Calculated properties

Ti3FeCo2 (space group P-3m1) | r2SCAN | fractional change in magnetic moment per fractional change in volume: 2.98 | bulk modulus: 151 GPa
lanthanum manganese rhodium phosphide (La2MnRh3P4) (space group #115) | r2SCAN | fractional change in magnetic moment per fractional change in volume: 0.70 | bulk modulus: 135 GPa
intermetallic Y6ScIn2 (space group #12) | r2SCAN | fractional change in magnetic moment per fractional change in volume: 0.12 | bulk modulus: 50.1 GPa
intermetallic Zr2Fe3Ni (space group #166) | r2SCAN | fractional change in magnetic moment per fractional change in volume: 1.27 | bulk modulus: 143 GPa
Sc4Zr (space group I4/m) | r2SCAN | fractional change in magnetic moment per fractional change in volume: 15.0 | bulk modulus: 54.8 GPa
intermetallic Co5ZnGa4 (space group #123) | r2SCAN | fractional change in magnetic moment per fractional change in volume: 4.07 | bulk modulus: 158 GPa
Ni3Pt5 (space group P4/mmm) | r2SCAN | fractional change in magnetic moment per fractional change in volume: 0.71 | bulk modulus: 241 GPa
intermetallic La4CoSn8 (space group #25) | r2SCAN | fractional change in magnetic moment per fractional change in volume: 1.76 | bulk modulus: 53.5 GPa
NiAs-type TiSe | r2SCAN | fractional change in magnetic moment per fractional change in volume: 2.88 | bulk modulus: 73.0 GPa
MgCrTeO6 (space group #163) | r2SCAN | fractional change in magnetic moment per fractional change in volume: 1.34 | bulk modulus: 185 GPa
intermetallic La3Ag2In (space group #164) | r2SCAN | fractional change in magnetic moment per fractional change in volume: -4.41 | bulk modulus: 51.1 GPa
iron vanadium oxide (Fe2V2O7) (space group #12) | r²SCAN+U | fractional change in magnetic moment per fractional change in volume: 0.03 | bulk modulus: 115 GPa
intermetallic FeCoGa (space group #107) | r2SCAN | fractional change in magnetic moment per fractional change in volume: 0.64 | bulk modulus: 156 GPa
scandium manganese tin germanide (ScMn6Sn4Ge2) (space group #191) | r2SCAN | fractional change in magnetic moment per fractional change in volume: 1.02 | bulk modulus: 69.6 GPa
intermetallic Mg5CrRh6 (space group #71) | r2SCAN | fractional change in magnetic moment per fractional change in volume: 1.04 | bulk modulus: 137 GPa
copper ruthenium oxide (Cu2Ru3O8) (space group #12) | r2SCAN | fractional change in magnetic moment per fractional change in volume: 1.49 | bulk modulus: 144 GPa
intermetallic MnRhSn (space group #194) | r2SCAN | fractional change in magnetic moment per fractional change in volume: 0.34 | bulk modulus: 138 GPa
intermetallic Co2TaAl (space group #225) | r2SCAN | fractional change in magnetic moment per fractional change in volume: 1.12 | bulk modulus: 214 GPa
strontium nickel zinc arsenide (Sr3Ni2Zn2As4) (space group #164) | r2SCAN | fractional change in magnetic moment per fractional change in volume: 1.02 | bulk modulus: 67.8 GPa
terbium cobalt carbide (Tb4Co2C3) (space group #10) | r2SCAN (remark: 4f moments left out) | fractional change in magnetic moment per fractional change in volume: 1.18 | bulk modulus: 94.1 GPa
MnRuAl2 (space group P4/mmm) | r2SCAN | fractional change in magnetic moment per fractional change in volume: 0.84 | bulk modulus: 149 GPa
intermetallic Ti5Co6In (space group #65) | r2SCAN | fractional change in magnetic moment per fractional change in volume: 1.90 | bulk modulus: 160 GPa
calcium zirconium iron silicide (CaZrFe4Si4) (space group #123) | r2SCAN | fractional change in magnetic moment per fractional change in volume: 0.90 | bulk modulus: 124 GPa
TaCoB (space group Pmmn) | r2SCAN | fractional change in magnetic moment per fractional change in volume: 2.86 | bulk modulus: 283 GPa
Heusler Co2NbAl (space group Fm-3m) | r2SCAN | fractional change in magnetic moment per fractional change in volume: 1.24 | bulk modulus: 201 GPa
CuRuTeO6 (space group C2/c) | r2SCAN | fractional change in magnetic moment per fractional change in volume: 0.03 | bulk modulus: 98.6 GPa
cobalt indium antimonide (CoInSb) (space group #216) | r2SCAN | fractional change in magnetic moment per fractional change in volume: 13.3 | bulk modulus: 73.0 GPa
intermetallic FeRhCu (space group #129) | r2SCAN | fractional change in magnetic moment per fractional change in volume: 0.42 | bulk modulus: 192 GPa
intermetallic La2Ru3Zn (space group #166) | r2SCAN | fractional change in magnetic moment per fractional change in volume: 2.48 | bulk modulus: 121 GPa
lanthanum aluminum silicide (La5AlSi2) (space group #140) | r2SCAN | fractional change in magnetic moment per fractional change in volume: 2.06 | bulk modulus: 42.6 GPa
intermetallic GdZn12 (space group #139) | r2SCAN | fractional change in magnetic moment per fractional change in volume: 0.04 | bulk modulus: 93.5 GPa
europium zinc phosphide (Eu2Zn2P3) (space group #12) | r2SCAN | fractional change in magnetic moment per fractional change in volume: 0.02 | bulk modulus: 66.1 GPa